DFT results

| crystal | symmetry | functional | result |
|---|---|---|---|
| TlRhF4 | C2/c, #15 | DFT (r2SCAN) | C46 -12.1 GPa |
| K2RuONCl5 | Pnma, #62 | DFT (r2SCAN) | C44 6.1 GPa; C55 7.2 GPa; C66 6.1 GPa |
| C16H18N4Na2O12V2 | P-1, #2 | r2SCAN+rVV10 | C24 -2.9 GPa; C25 3.1 GPa; C26 9.7 GPa; C34 3.5 GPa; C35 2.8 GPa; C36 1.7 GPa |
| YSbO2S | P21/m | DFT (r2SCAN) | C46 -19.7 GPa |
| Y4GaAsS2 | P2/m, #10 | DFT (r2SCAN) | C11 132 GPa; C12 43.1 GPa; C13 50.2 GPa; C22 140 GPa; C23 55.4 GPa; C33 130 GPa |
| Co4RhS8 | C2/m | DFT (r2SCAN) | C44 67.3 GPa; C55 49.2 GPa; C66 46.5 GPa; C15 -1.2 GPa; C25 7.2 GPa; C35 7.6 GPa |
| ScNb2B6 | P6/mmm | DFT (r2SCAN) | C11 610 GPa; C12 80.6 GPa; C13 143 GPa; C33 440 GPa; C44 252 GPa |
| Co3Mn3V2O16 | P1, #1 | r2SCAN+U | C45 0.6 GPa; C46 0.0 GPa; C56 -1.0 GPa |
| ErAu2In | Fm-3m | DFT (r2SCAN) | C11 123 GPa; C12 98.9 GPa; C44 39.0 GPa |
| CaCu2SiSe4 | I-42m | DFT (r2SCAN) | C11 88.8 GPa; C12 61.0 GPa; C13 51.0 GPa; C33 48.5 GPa; C44 20.4 GPa; C66 10.2 GPa |
| YAgZn2 | Cmcm, #63 | DFT (r2SCAN) | C11 146 GPa; C12 42.4 GPa; C13 68.4 GPa; C22 127 GPa; C23 77.5 GPa; C33 101 GPa |
| MoIr3Al2 | P4/mmm, #123 | DFT (r2SCAN) | C11 528 GPa; C12 132 GPa; C13 192 GPa; C33 425 GPa; C44 187 GPa; C66 147 GPa |
| KCdAs | P4/nmm, #129 | r2SCAN+rVV10 | C11 72.2 GPa; C12 13.4 GPa; C13 18.6 GPa; C33 50.3 GPa; C44 13.0 GPa; C66 21.3 GPa |
| Cs2Ge2S5 | C2/c, #15 | r2SCAN+rVV10 | C11 26.1 GPa; C12 11.7 GPa; C13 11.4 GPa; C22 25.5 GPa; C23 11.9 GPa; C33 25.5 GPa |
| BaGe2O5 | Cmce, #64 | DFT (r2SCAN) | C44 38.7 GPa; C55 42.2 GPa; C66 78.1 GPa |
| W5Mo | Cmmm, #65 | DFT (r2SCAN) | C44 144 GPa; C55 144 GPa; C66 175 GPa |
| MgPdAl3 | Pnma | DFT (r2SCAN) | C11 186 GPa; C12 58.1 GPa; C13 53.5 GPa; C22 118 GPa; C23 65.0 GPa; C33 128 GPa |
| CaPd(CO3)2 | R-3, #148 | DFT (r2SCAN) | C11 186 GPa; C12 85.1 GPa; C13 74.1 GPa; C33 101 GPa; C44 42.0 GPa; C14 24.6 GPa |
| Sc3ZrNi4 | R-3m, #166 | DFT (r2SCAN) | C11 188 GPa; C12 94.1 GPa; C13 90.5 GPa; C33 187 GPa; C44 50.7 GPa; C14 2.9 GPa |
| PtAuSb4 | P21/c, #14 | DFT (r2SCAN) | C46 -0.8 GPa |
| WFe2P12 | Pbcn, #60 | DFT (r2SCAN) | C44 118 GPa; C55 133 GPa; C66 137 GPa |
| BaCaAl4O8 | Imm2, #44 | DFT (r2SCAN) | C44 58.2 GPa; C55 55.3 GPa; C66 42.6 GPa |
| Ag2P2O7 | C2/c | DFT (r2SCAN) | C11 134 GPa; C12 26.4 GPa; C13 39.1 GPa; C22 40.1 GPa; C23 34.1 GPa; C33 72.0 GPa |
| HfTaAl6 | P4/mmm, #123 | DFT (r2SCAN) | C11 239 GPa; C12 97.9 GPa; C13 53.0 GPa; C33 264 GPa; C44 112 GPa; C66 146 GPa |
| C11H13ClN2O | P-1 | r2SCAN+rVV10 | C11 18.7 GPa; C12 9.7 GPa; C13 6.9 GPa; C22 33.4 GPa; C23 14.8 GPa; C33 28.6 GPa |
| Ba6RhAu | C2/m | r2SCAN+rVV10 | C11 29.0 GPa; C12 5.7 GPa; C13 10.4 GPa; C22 17.2 GPa; C23 5.4 GPa; C33 26.4 GPa |
| Mg3Au5 | Cmmm, #65 | DFT (r2SCAN) | C44 22.8 GPa; C55 33.2 GPa; C66 59.6 GPa |
| MgPd5Zn2 | I4/mmm, #139 | DFT (r2SCAN) | C11 220 GPa; C12 93.4 GPa; C13 136 GPa; C33 173 GPa; C44 85.9 GPa; C66 56.2 GPa |
| CaAl3 | P63/mmc, #194 | DFT (r2SCAN) | C11 115 GPa; C12 36.4 GPa; C13 37.3 GPa; C33 120 GPa; C44 33.8 GPa |
| BaGdCuTe3 | Cmcm, #63 | r2SCAN+rVV10 | C11 84.8 GPa; C12 30.7 GPa; C13 16.8 GPa; C22 57.2 GPa; C23 26.3 GPa; C33 83.3 GPa |
| AgCoPO4 | I-4, #82 | r2SCAN+U | C16 0.0 GPa |
| Rh8Al | I4/mmm | DFT (r2SCAN) | C11 446 GPa; C12 137 GPa; C13 196 GPa; C33 387 GPa; C44 156 GPa; C66 80.1 GPa |